## CuAu-ordered CuInTe$_2$ (P$\bar{4}$m2, no. 115)
PET-MAD-S 1.6 (machine-learned potential) results
volume of the conventional unit cell: 121.3 Å³
number of formula units Z: 1